DFT results

r2SCAN+D3(BJ) gives HfSn2Te6 [No. 148] (at 2 GPa) a calculated band gap of 0.00 eV.

WC gives LiMgHgP [No. 216] (remark: doubtful: the gap is so narrow that the bands may be crossed or inverted) a calculated smallest direct gap of 0.089 eV.

r²SCAN gives FePt4 [No. 166] an interband ε2 (0.5 eV) of 111, an interband ε2 (0.75 eV) of 62, an interband ε2 (1 eV) of 45, an interband ε2 (1.25 eV) of 38, an interband ε2 (1.5 eV) of 31 and an interband ε2 (2 eV) of 21.

r²SCAN gives MnCr2Se4 [No. 227] a mean spins with what they induce (Mn) of 5 μB and a mean spins with what they induce (Cr) of 3 μB.

GGA-PBEsol predicts that GeGa2O4 [No. 40] (-2% biaxial strain in the (010) plane) has a lowest optical phonon at the zone centre (negative if imaginary) of 27.90 cm⁻¹, a mean electronic relative permittivity of 3.954 and a long-wavelength refractive index (mean over directions) of 1.988.

r2SCAN+rVV10 predicts that CdAs2 [No. 33] (at 300 K) has a frequency below which heat is carried in 100 nm grains (50%) of 37 cm-1 and a frequency below which heat is carried in 100 nm grains (90%) of 100 cm-1.

r²SCAN gives Ta15Ru [No. 221] (at 2.5 GPa) a lattice constant a of 6.549 Å, a density of 16.64 g/cm³, a mean distance to the nearest neighbour of 2.813 Å, a shortest distance from Ru to its first shell of neighbours of 2.790 Å, a longest distance from Ru to its first shell of neighbours of 2.790 Å and a change in volume of -1.154 %.

HSE06+SOC predicts that electron carriers in CuAsO3 [No. 148] has a Seebeck coefficient at 600 K (doping 1e+18 per cm³) of -407 μV/K, a Seebeck coefficient at 600 K (doping 1e+19 per cm³) of -217 μV/K and a Seebeck coefficient at 600 K (doping 1e+20 per cm³) of -72 μV/K.

HSE gives a strontium monovacancy (V_Sr) in SrAgP [No. 194] a transition level above valence band (0/-1) of 0.00 eV, a transition level below conduction band (0/-1) of 0.89 eV, a transition level above valence band (-1/-2) of 0.02 eV and a transition level below conduction band (-1/-2) of 0.86 eV.

HSE predicts that Cm2O3 [No. 164] has a calculated least direct gap of 4.53 eV and a calculated band gap with spin-orbit coupling of 3.92 eV.

GGA-PBEsol predicts that CdPtH6 [R-3] (on the lattice of PdPtH6) (remark: without LO-TO splitting) has a highest zone-center phonon frequency of 2129 cm-1.

r²SCAN gives ordered HgSe0.125Te0.875 [No. 156] (remark: without LO-TO splitting) a highest zone-center phonon frequency of 158 cm-1.

r²SCAN predicts that ordered BeSe0.5S0.5 [No. 122] (remark: signs depend on the cell's orientation) has a piezoelectric stress coefficient (e14) of 0.25 C/m² and a piezoelectric stress coefficient (e36) of 0.25 C/m².

r2SCAN+rVV10 gives ZrIrSn [No. 190] a formation energy of -0.85 eV/atom.

r²SCAN gives Ti5W [No. 189] an electrons per atom (filled shells, Ti 3d) of 2.9, a band centre from the Fermi level (filled shells, Ti 3d) of -1.57 eV, an electrons per atom (filled shells, W 5d) of 5.2 and a band centre from the Fermi level (filled shells, W 5d) of -2.11 eV.

r²SCAN gives LiTi3N4 [Cmmm] a states at the Fermi level of 0.18 per eV per atom.